{"formula": "MgIn2O4", "sg": "Imma, #74", "xc": "r2SCAN meta-GGA", "mean longitudinal optical phonon energy [meV]": 68}
{"formula": "MnMoCo6Ga4", "sg": "I4/mmm", "xc": "SevenNet-0 (machine-learned potential)", "ΔH_f [eV/atom]": -0.24}